First-principles data

1. Cu$_{4}$Sr$_{3}$Sb$_{4}$ (C2/m): linear response in r²SCAN λ$_{ep}$ (r2SCAN) 0.15